Compound  Symmetry  Method  Result
CsRb₂ReO₄  I-4  DFT-PBEsol  calculated band gap 2.0 eV
AgPdZr2F11  C2/m  DFT (r2SCAN)  energy above hull 22 meV/atom; cohesive energy 4.99 eV/atom; density 4.32 g/cm³
Mg₂PH  R-3m  DFT (r2SCAN)  formation energy -0.3 eV/atom
U₄Tc₇Ge₆  Im-3m  DFT (r2SCAN)  site moments (U) 1.18 μB